First-principles data

Y3Mg3Pd2Ga [P-62m] was studied in r2SCAN, where its states at the Fermi level equals 0.77 per eV per atom.
Cl4Rb2Se [#139] was studied in r2SCAN, where its density equals 2.78 g/cm³, its energy above competing phases equals 30 meV/atom and its cohesive energy equals 2.78 eV/atom.
Within r2SCAN, Y5Sc4 [I4/mmm] is found to have a width of hyperbolic range of 0.00 eV and a mean interband ε2 from 800 to 2500 nm of 32.
F6LiRb2Sc [#225] was studied in r2SCAN, where its lowest optical phonon at the zone centre (negative if imaginary) equals 103.5 cm⁻¹, its mean electronic relative permittivity equals 2.227, its long-wavelength refractive index (mean over directions) equals 1.492 and its birefringence (extraordinary less ordinary index) equals 0.000.
CdMnI4 [C2/m] was studied in r2SCAN+U+rVV10, where its electron mass within layers equals 0.44 m_e, its electron density of states mass equals 1.1 m_e, its effective density of conduction states at 300 K equals 3e+19 per cm³, its distance to the next conduction band of its spin equals 0.70 eV, its hole mass equals 1.1 m_e and its hole mass within layers equals 0.76 m_e.
AlMnZr(211) surface [#74] was studied in r2SCAN, where its work function equals 3.9 eV.
NiRhV2 [#63] (uniaxial strain ε = +2% along [100]) was studied in PBEsol, where its density of states within about 0.2 eV of the Fermi level equals 1.103 states/eV per atom, its energy relative to the unstrained cell equals 1.912 meV/atom and its uniaxial stress, positive in tension equals 2.628 GPa.
Within r2SCAN+D3(BJ)+SOC, NSc2Y(11-20) surface [#166] (9.7 Å thick layer) is found to have a work function of 3.1 eV.
Within r2SCAN+rVV10, ordered CdI0.5Cl1.5 [#12] is found to have an energy above hull of 17 meV/atom, a cohesive energy of 2.57 eV/atom, a density of 4.50 g/cm³ and a formation energy with spin-orbit coupling of -1.227 eV/atom.
Within r2SCAN+rVV10, CuMgRbSe2 [#67] is found to have a bulk over shear modulus of 2.14, a longitudinal sound speed of 3.14 km/s, a transverse sound speed of 1.69 km/s, a mean sound speed of 1.88 km/s, a Debye temperature of 188 K and a minimum lattice thermal conductivity of 0.41 W/(m K).
Within HSE06, Br5PrSm [#11] (remark: 4f levels left out) is found to have a computed least direct gap of 1.04 eV.
Holes in NbNiAs [Pnma] was studied in HSE06 + SOC, where its highest power factor over relaxation time (300 K) equals 16 ×10¹⁰ W/(m K² s), its highest power factor over relaxation time (600 K) equals 33 ×10¹⁰ W/(m K² s) and its highest power factor over relaxation time (900 K) equals 28 ×10¹⁰ W/(m K² s).
Within r2SCAN+rVV10 shifted to the HSE06 gap, C11H11CuN3O8 [#2] is found to have a refractive index at 589 nm (at 30° from a) of 1.55, a refractive index at 589 nm (at 13° from c) of 1.86 and a refractive index at 589 nm (at 24° from b) of 1.99.
Holes in Sr2MgWO6 [I4/m] was studied in HSE06 + SOC, where its Seebeck coefficient at 900 K (doping 1e+18 per cm³) equals 844 μV/K, its Seebeck coefficient at 900 K (doping 1e+19 per cm³) equals 646 μV/K, its Seebeck coefficient at 900 K (doping 1e+20 per cm³) equals 448 μV/K and its Seebeck coefficient at 900 K (doping 1e+21 per cm³) equals 250 μV/K.
A neutral vacant selenium site (site 7 of 7) in SSe7Ta2W2 [#6] (24-atom simulation cell) was studied in r2SCAN+rVV10+SOC, where its density of states within about 0.4 eV of the Fermi level equals 0.426 states/eV per atom.
Within r2SCAN, Pt3Ti [#59] is found to have a field gradient Vzz (Ti) of 1.45 ×10²¹ V/m², a field gradient's asymmetry (Ti) of 0.12, a quadrupole coupling size (Ti) of 8.66 MHz and a highest NQR line (Ti) of 1.85 MHz.
Within vdW-DF3-opt1, Ga2MgSrZn(100) surface [#119] (4.4 Å thick layer) is found to have a work function of 3.2 eV.
Within r2SCAN, against HSE06's band edges, Al on Ge's site in Cu2GeO3 [Cc] is found to have a defect's acceptor level, above the valence-band top of 0.60 eV, a defect's deepest level, from the nearer band edge of 0.60 eV, a peak of the defect's emission of 0.73 eV and a defect's classical barrier to capture of 0.61 eV.
CNb2 [#164] was studied in r2SCAN, where its volume equals 14 Å³/atom.
RbSrSb [P63/mmc] was studied in HSE06 (remark: doubtful), where its electron effective mass equals 0.37 m_e.
Pd2ZrGe [Cmcm] was studied in r2SCAN, where its field gradient Vzz (Pd) equals 4.11 ×10²¹ V/m², its field gradient's asymmetry (Pd) equals 0.88, its quadrupole coupling size (Pd) equals 65.7 MHz, its highest NQR line (Pd) equals 17.7 MHz, its field gradient Vzz (Zr) equals -3.10 ×10²¹ V/m² and its field gradient's asymmetry (Zr) equals 0.41.
Within r2SCAN+rVV10 with HSE06 band edges, antimony-site tin in Ca5Ga2Sb6 [#55] (Wyck. 4h, x/a = 0.02, y/b = 0.4, z/c = 0.5, allowed chemical potentials that minimize the defect's E_f) is found to have a formation energy with Fermi level at valence band top (charge -1) of 0.48 eV.
Within r2SCAN, NbTi8 [#139] is found to have a mean Bader charge (Nb) of -1.69 e.
Within r2SCAN+rVV10, Bi6SnSe10 [R-3m] is found to have a distance to the next valence band of 0.07 eV.